Within r²SCAN, La$_2$Pt$_4$P$_3$ (space group I$\bar{4}$m2) is found to have a DOS at the Fermi level (SOC included) of 0.27 per eV per atom and an E$_{coh}$ with spin-orbit coupling of 5.51 eV per atom.
NpRh$_2$Si$_2$ (space group I4/mmm) was studied in r²SCAN, where its DOS at the Fermi level (SOC included) equals 0.59 per eV per atom.
Within r²SCAN, Hf$_4$ZrRu$_5$ (space group P4/mmm) is found to have a DOS at the Fermi level (SOC included) of 0.18 per eV per atom and an E$_{coh}$ with spin-orbit coupling of 6.86 eV per atom.
MgPd12Au3 (space group P4/mmm) was studied in r²SCAN, where its DOS at the Fermi level (SOC included) equals 1.10 per eV per atom.